First-principles data

crystal & symmetry & method & result \\
\hline
Tb(OH)$_{2}$Cl & #11 & r²SCAN & elastic constant C$_{46}$ 4.9 GPa \\
strontium calcium iridium oxide (Sr$_{3}$CaIrO$_{6}$) & #167 & r²SCAN & elastic constant C$_{11}$ 174 GPa; elastic constant C$_{12}$ 81.9 GPa; elastic constant C$_{13}$ 68.9 GPa; elastic constant C$_{33}$ 238 GPa; elastic constant C$_{44}$ 65.6 GPa; elastic constant C$_{14}$ 5.7 GPa \\
zirconium ruthenium iridium boride (ZrRu$_{2}$IrB) & #123 & r²SCAN & elastic constant C$_{11}$ 533 GPa; elastic constant C$_{12}$ 119 GPa; elastic constant C$_{13}$ 124 GPa; elastic constant C$_{33}$ 580 GPa; elastic constant C$_{44}$ 136 GPa; elastic constant C$_{66}$ 138 GPa \\
La3AuGe3 & Imm2 & r²SCAN & elastic constant C$_{11}$ 117 GPa; elastic constant C$_{12}$ 50.6 GPa; elastic constant C$_{13}$ 50.2 GPa; elastic constant C$_{22}$ 113 GPa; elastic constant C$_{23}$ 39.0 GPa; elastic constant C$_{33}$ 140 GPa \\
C$_{13}$H$_{32}$Br$_{2}$N$_{2}$O$_{2}$ & #1 & r2SCAN+rVV10 & elastic constant C$_{45}$ -0.7 GPa; elastic constant C$_{46}$ -0.5 GPa; elastic constant C$_{56}$ -0.7 GPa \\
MnFe3Al2 & Cmmm & r²SCAN & elastic constant C$_{44}$ 72.4 GPa; elastic constant C$_{55}$ 136 GPa; elastic constant C$_{66}$ 145 GPa \\
strontium silver manganese sulfide (SrAg$_{2}$MnS$_{4}$) & #121 & r²SCAN & elastic constant C$_{11}$ 99.2 GPa; elastic constant C$_{12}$ 73.9 GPa; elastic constant C$_{13}$ 37.4 GPa; elastic constant C$_{33}$ 38.1 GPa; elastic constant C$_{44}$ 12.6 GPa; elastic constant C$_{66}$ 26.4 GPa \\
Y5Bi3S & P63/mcm & r2SCAN+rVV10 & elastic constant C$_{11}$ 145 GPa; elastic constant C$_{12}$ 50.8 GPa; elastic constant C$_{13}$ 36.3 GPa; elastic constant C$_{33}$ 119 GPa; elastic constant C$_{44}$ 38.8 GPa \\